Simulation summary

| Compound | Space group | Functional | Result |
|---|---|---|---|
| ilmenite-type ZnSnO₃ | R-3, no. 148 | SevenNet-l3i5 (machine-learned potential) | cell volume V (hexagonal axes, 30 atoms) 357.9 Å³; volume per atom 11.93 Å³ |
| EuNi₂Ge₂ | I4/mmm, no. 139 | DFT-PBE | cell volume V 172.0 Å³; number of formula units Z 2 |
| C₄H₉NO₂Se | P-1, no. 2 | r2SCAN+D3(BJ) | cell volume V (34 atoms) 301.0 Å³ |
| Ti₄GeSi₃ | P2₁/m, no. 11 | DFT-r2SCAN | cell volume V 240.5 Å³; number of atoms in the cell 16 |
| Ca₂Ga₄Se₃S₅ | Pm, no. 6 | DFT-r2SCAN | cell volume V 328.0 Å³; number of formula units Z 1 |
| RhCu₃ | I4/mmm, no. 139 | DFT-PBEsol | cell volume V (8 atoms) 95.97 Å³ |
| Ir₅Al₃ | Cmmm, no. 65 | DFT-HSE06 | cell volume V 219.5 Å³; number of atoms in the cell 16; volume per atom 13.72 Å³ |
| BaO | P42/mnm | DFT-PBEsol | cell volume V 210.6 Å³; number of atoms in the cell 8 |
| Sr₃Au | Cmcm, no. 63 | r2SCAN+rVV10 | cell volume V (Z = 4) 647.7 Å³ |
| NaCaB₅O₆(OH)₆·5H₂O | P-1, no. 2 | HSE06+D3 | cell volume V 660.0 Å³; number of atoms in the cell 80; volume per atom 8.250 Å³ |
| Ag₃ClI₂ | Imm2, no. 44 | DFT-PBEsol | cell volume V (Z = 2) 370.2 Å³ |
| LiAg3O2 | Pn-3m | MACE-MPA-0 (machine-learned potential) | cell volume V (Z = 2) 180.0 Å³; volume per atom 15.00 Å³ |
| InIBr₂ | C2/m, no. 12 | HSEsol | cell volume V (16 atoms) 561.4 Å³ |
| delta-TiH₂ | - | optB88-vdW | cell volume V 86.28 Å³; number of atoms in the cell 12 |
| NaAlO₂ | Pna2₁, no. 33 | DFT-r2SCAN | cell volume V 196.3 Å³; number of formula units Z 4 |
| BaPd₂Al₂ | I4/mmm, no. 139 | DFT-r2SCAN | cell volume V 226.7 Å³; number of formula units Z 2 |
| scheelite LuNbO₄ | - | DFT-PBEsol | cell volume V 281.7 Å³; number of atoms in the cell 24 |
| V₄C | I4₁/amd, no. 141 | PET-OMat-S (machine-learned potential) | cell volume V (20 atoms) 238.6 Å³ |
| MgHgS₂ | I-42d, no. 122 | DFT-r2SCAN | cell volume V (16 atoms) 387.7 Å³ |
| TiWB₂ | Pmc2₁, no. 26 | DFT-PBEsol | cell volume V 80.98 Å³; number of atoms in the cell 8 |
| Ca₄TaSbN₆ | C2, no. 5 | HSEsol+SOC | cell volume V (24 atoms) 366.7 Å³; volume per atom 15.28 Å³ |
| SrNiCuZn | R3m | DFT-r2SCAN | cell volume V (hexagonal axes) 238.4 Å³; number of atoms in the cell 12 |
| WSi₃O₈ | Pmm2, no. 25 | MACE-MPA-0 (machine-learned potential) | cell volume V 219.8 Å³; number of formula units Z 2; volume per atom 9.160 Å³ |
| klockmannite CuSe | P6₃/mmc, no. 194 | PBE+D3(BJ) | cell volume V 236.9 Å³; number of atoms in the cell 12 |
| InAlO₃ | Pm-3m, no. 221 | RPBE | cell volume V 52.45 Å³; number of atoms in the cell 5 |
| BiBO₃ | R-3c, no. 167 | DFT-r2SCAN | cell volume V (hexagonal axes, 30 atoms) 391.2 Å³ |
| Ti₄C₃S | P6₃/mmc, no. 194 | DFT-r2SCAN | cell volume V 180.6 Å³; number of atoms in the cell 16; volume per atom 11.29 Å³ |
| Ti₂MnPt₂CuAl₂ | P-4m2, no. 115 | DFT-HSE06 | cell volume V 111.4 Å³; number of atoms in the cell 8 |
| CdIn₂O₄ | P-42m, no. 111 | DFT-r2SCAN | cell volume V 122.1 Å³; number of atoms in the cell 7 |
| Sc4Ru3Co | I4/mmm | SevenNet-0 (machine-learned potential) | cell volume V 261.3 Å³; number of atoms in the cell 16 |
| NiAs-type PtSb | P63/mmc | PET-OMat-S (machine-learned potential) | cell volume V (4 atoms) 85.43 Å³ |
| MnNb12O11 | I4/mmm | DFT-r2SCAN | cell volume V 622.1 Å³; number of atoms in the cell 48; volume per atom 12.96 Å³ |